When tetragonal CuAlSnSe4 (space group No. 82) ((001) in-plane biaxial strain of +2%, no out-of-plane cell relaxation) is calculated with DFT (r2SCAN), the lowest zone-center optical phonon frequency (negative if imaginary) is 65.54 cm-1.
We ran HSE06+D3(BJ) on 1T-PdSe2 (pressurized to 4 GPa) and found that its lowest zone-center optical phonon frequency (negative if imaginary) is 115.2 cm-1.
We ran DFT (r2SCAN) on cubic MgNiCuZn (space group No. 216) (pressurized to 5 GPa) and found that its lowest zone-center optical phonon frequency (negative if imaginary) is 155.4 cm-1.
When rhombohedral MgLu2HfO6 (space group No. 148) is calculated with MACE-MPA-0 (machine-learned potential), the lowest zone-center optical phonon frequency (negative if imaginary) is 107.5 cm-1.
When tetragonal MgIn8 (space group No. 139) is calculated with hybrid DFT (HSE06), the lowest zone-center optical phonon frequency (negative if imaginary) is 30.35 cm-1.
When orthorhombic CsPbBr3 (-1.2% uniaxial deformation along [100]) is calculated with DFT (PBEsol), the lowest zone-center optical phonon frequency (negative if imaginary) is 18.90 cm-1, the one-third of the trace of the high-frequency dielectric tensor is 4.106 and the long-wavelength refractive index n∞ averaged over polarisation directions is 2.026.
We ran DFT (PBEsol) on orthorhombic V2Mn3Al (space group No. 65) (+1.6% strain along the [100] axis, no transverse cell relaxation) (remark: doubtful) and found that its lowest zone-center optical phonon frequency (negative if imaginary) is 176.8 cm-1.
We ran DFT (PBEsol) on MgHf2Au3 (space group P4/mmm) and found that its lowest zone-center optical phonon frequency (negative if imaginary) is 52.74 cm-1.
We ran DFT (LDA) on N (space group P63/mmc) and found that its lowest zone-center optical phonon frequency (negative if imaginary) is -61.84 cm-1.
We ran DFT (PBEsol) on tetragonal Sr2Se3 (space group No. 109) (pressurized to 1 GPa) and found that its lowest zone-center optical phonon frequency (negative if imaginary) is 22.41 cm-1.
We ran DFT (PBEsol) on rhombohedral FrYSe2 (space group No. 166) (+0.8% uniaxial deformation along [11-20]) and found that its lowest zone-center optical phonon frequency (negative if imaginary) is 48.39 cm-1.
When rhombohedral AgCuF6 (space group No. 148) ((11-20) plane strained biaxially by -1.2%) is calculated with DFT (PBEsol), the lowest zone-center optical phonon frequency (negative if imaginary) is 93.84 cm-1.
When orthorhombic HgZnSe2 (space group No. 26) is calculated with DFT (PBEsol), the lowest zone-center optical phonon frequency (negative if imaginary) is 22.89 cm-1.
We ran DFT (r2SCAN) on monoclinic Cs2Li3At5 (space group No. 12) ((100) plane strained biaxially by +1.2%) and found that its lowest zone-center optical phonon frequency (negative if imaginary) is 19.73 cm-1.
When ReRh2 (space group Cmcm) (-1% biaxial strain in the (010) plane) is calculated with DFT (r2SCAN), the lowest zone-center optical phonon frequency (negative if imaginary) is 100.2 cm-1.
We ran DFT (r2SCAN) on Fe2CoMn2Ni (space group P4mm) (on the lattice of Fe2CoPt2Ni) and found that its lowest zone-center optical phonon frequency (negative if imaginary) is 109.3 cm-1.
We ran DFT (LDA) on trigonal SrAg2Te2 (space group No. 164) and found that its lowest zone-center optical phonon frequency (negative if imaginary) is 30.63 cm-1.
When rhombohedral Sc4Au3Cd (space group No. 166) (pressurized to 3 GPa) is calculated with hybrid DFT (HSE06), the lowest zone-center optical phonon frequency (negative if imaginary) is 26.99 cm-1.
When orthorhombic N3Cl (space group No. 36) (pressurized to 8 GPa) is calculated with rVV10, the lowest zone-center optical phonon frequency (negative if imaginary) is 102.4 cm-1.
When tetragonal CdY2Ag (space group No. 123) ((001) plane strained biaxially by +1.2%) is calculated with DFT (r2SCAN), the lowest zone-center optical phonon frequency (negative if imaginary) is 74.33 cm-1.
When orthorhombic MgCd3Se2Te2 (space group No. 38) is calculated with PET-MAD-S 1.6 (machine-learned potential), the lowest zone-center optical phonon frequency (negative if imaginary) is 30.66 cm-1, the isotropic average of the lattice thermal conductivity tensor at 300 K is 4.092 W/(m·K) and the directionally averaged lattice thermal conductivity at 300 K without isotope scattering is 4.171 W/(m·K).
When cubic Y2ZnIn (space group No. 225) ((110) plane strained biaxially by +0.5%) is calculated with DFT (r2SCAN), the lowest zone-center optical phonon frequency (negative if imaginary) is 107.3 cm-1.
We ran MACE-MPA-0 (machine-learned potential) on rhombohedral ZnIrF6 (space group No. 148) and found that its lowest zone-center optical phonon frequency (negative if imaginary) is 98.96 cm-1.
When Na2LiInBr2Cl4 (space group P1) (+0.8% uniaxial strain along [100]) is calculated with DFT (r2SCAN), the lowest zone-center optical phonon frequency (negative if imaginary) is 50.74 cm-1, the one-third of the trace of the high-frequency dielectric tensor is 2.724 and the long-wavelength refractive index n∞ averaged over polarisation directions is 1.650.